- orthorhombic YGe2 (Cmmm, no. 65): r²SCAN rms displacement at 298 K (Y, a) 0.082 Å, rms displacement at 298 K (Y, b) 0.113 Å, rms displacement at 298 K (Y, c) 0.081 Å, rms displacement at 298 K (Ge, a) 0.099 Å, rms displacement at 298 K (Ge, b) 0.124 Å, rms displacement at 298 K (Ge, c) 0.098 Å
- tetragonal Sn4Au4ZrHf2 (I-42m, no. 121): r²SCAN electron effective mass 0.61 electron masses
- cubic PtBaP (P213, no. 198): r²SCAN nearest neighbours (Pt–P) 2.37 Å, nearest neighbours (Ba–P) 3.16 Å
- orthorhombic Rh4La3Sb4 (Immm, no. 71): r²SCAN volume 23.5 Å³ per atom
- tetragonal AuFeMn2N (P4/mmm, no. 123): r²SCAN permittivity at 633 nm (ε1) 5.7, permittivity at 633 nm (ε2) 18
- rhombohedral Sn2Ir3Zr2 (R3m, no. 160): r²SCAN nearest neighbours (Zr–Ir) 2.72 Å, nearest neighbours (Ir–Sn) 2.75 Å
- ErSb on ZnSe(001): r²SCAN interface energy -0.16 J/m²
- cubic Ni15Mn (Pm-3m, no. 221), on the lattice of MnFe15: vdW-DF2 calculated band gap 0.00 eV
- hexagonal TiUPa (P-6m2, no. 187): PBEsol density 15.03 g/cm³, energy above competing phases 31 meV/atom, states at Fermi level 1.07 per eV per atom
- tetragonal Al2SiSe (I-42d, no. 122): HSE06 volume 23.4 Å³ per atom
- M-TaDyO4, at 300 K: r²SCAN median free path (heat carriers) 24 nm, median speed (heat carriers) 2.7 km/s, median lifetime (heat carriers) 7.5 ps
- monoclinic RuTa5 (C2/m, no. 12): PBEsol lowest optical phonon at the zone centre (negative if imaginary) 119.8 cm⁻¹